Cd3Sb2S4Te2 (No. 166), constrained to the Ca3Sb2S4Te2 lattice | r2SCAN+rVV10 (remark: without LO-TO splitting) | top zone-centre optical mode: 248 cm^-1
ordered Ba2AuAs0.5P0.5 (No. 10) | r2SCAN+rVV10 (remark: without LO-TO splitting) | top zone-centre optical mode: 199 cm^-1
AlFe2B2 (No. 65) | HSE06 (remark: without LO-TO splitting) | top zone-centre optical mode: 884 cm^-1
ordered Mg0.75Cd0.25Te (No. 115) | r2SCAN+rVV10 (remark: without LO-TO splitting) | top zone-centre optical mode: 286 cm^-1
TlBiSe2 (R3m) | r2SCAN (remark: without LO-TO splitting) | top zone-centre optical mode: 152 cm^-1
CoCuLuP2 (No. 119) | PET-OMat-S (machine-learned potential) (remark: without LO-TO splitting) | top zone-centre optical mode: 392 cm^-1
Ga3PAs2 (I-4m2) | PBEsol (remark: without LO-TO splitting) | top zone-centre optical mode: 347 cm^-1
ordered Cd0.25Zn0.75O (No. 115) | BLYP (remark: without LO-TO splitting) | top zone-centre optical mode: 511 cm^-1
Ni5Fe3Mn2 (No. 123) | r2SCAN (remark: doubtful: it relaxed to a cell whose proportions differ from the given one's by over 8%; without LO-TO splitting) | top zone-centre optical mode: 291 cm^-1
Cd4Zn2SeTe5 (No. 156), -1.5% biaxial strain parallel to (0001) | CHGNet 0.3.0 (machine-learned potential) (remark: without LO-TO splitting) | top zone-centre optical mode: 153 cm^-1
matlockite-type BaFCl, +3.6% shear deformation between [001] and [110] | HSE12s (remark: without LO-TO splitting) | top zone-centre optical mode: 285 cm^-1
LaSnC (P4/nmm) | MACE-MPA-0 (machine-learned potential) (remark: without LO-TO splitting) | top zone-centre optical mode: 446 cm^-1
Zr2Ge (No. 129) | PBEsol (remark: without LO-TO splitting) | top zone-centre optical mode: 253 cm^-1
IrLaF6 (No. 225) | r2SCAN (remark: has imaginary modes; without LO-TO splitting) | top zone-centre optical mode: 635 cm^-1
VTi3Te6 (No. 148) | PBEsol (remark: without LO-TO splitting) | top zone-centre optical mode: 276 cm^-1
Fe5Pt3 (I4/mmm) | PBEsol (remark: without LO-TO splitting) | top zone-centre optical mode: 269 cm^-1
RuAlCa2O6 (No. 12) | r2SCAN (remark: without LO-TO splitting) | top zone-centre optical mode: 815 cm^-1
In2BaF8 (No. 12) | r2SCAN (remark: without LO-TO splitting) | top zone-centre optical mode: 470 cm^-1
Ga4AlP2As3 (R3m), +3% biaxial strain in the (0001) plane | SevenNet-l3i5 (machine-learned potential) (remark: without LO-TO splitting) | top zone-centre optical mode: 361 cm^-1
SrCo(AsO4)(OH) (P212121) | r2SCAN+U (remark: without LO-TO splitting) | top zone-centre optical mode: 3519 cm^-1
Bi2S2Se (No. 166) | rVV10 (remark: without LO-TO splitting) | top zone-centre optical mode: 241 cm^-1
Zn2BeS3 (No. 44), at 9 GPa | LDA (remark: without LO-TO splitting) | top zone-centre optical mode: 635 cm^-1
Bi2PbLa (No. 123) | PBEsol (remark: without LO-TO splitting) | top zone-centre optical mode: 112 cm^-1
NbTaAsN (No. 7) | PET-OMAD-S (machine-learned potential) (remark: without LO-TO splitting) | top zone-centre optical mode: 769 cm^-1
Cu2AgPt (No. 10) | LDA (remark: without LO-TO splitting) | top zone-centre optical mode: 263 cm^-1
Mg3La3CoPd2 (P-62m) | PET-OMat-S (machine-learned potential) (remark: without LO-TO splitting) | top zone-centre optical mode: 252 cm^-1
ordered Sn0.5Ge0.5O2 (No. 65) | r2SCAN (remark: without LO-TO splitting) | top zone-centre optical mode: 808 cm^-1
MgPd2Sc3 (No. 123) | PBEsol (remark: without LO-TO splitting) | top zone-centre optical mode: 284 cm^-1
ordered GaP0.5As0.25Sb0.25 (No. 156), constrained to the Al4P2AsSb lattice | PET-OMat-S (machine-learned potential) (remark: without LO-TO splitting) | top zone-centre optical mode: 340 cm^-1
SnPbSSe (No. 10), -1% [100] uniaxial strain | PBEsol (remark: without LO-TO splitting) | top zone-centre optical mode: 204 cm^-1
Rh3AlSr8O16 (No. 121) | r2SCAN (remark: has imaginary modes; without LO-TO splitting) | top zone-centre optical mode: 753 cm^-1
Pt3TeS8 (R-3m) | r2SCAN+rVV10 (remark: has imaginary modes; without LO-TO splitting) | top zone-centre optical mode: 338 cm^-1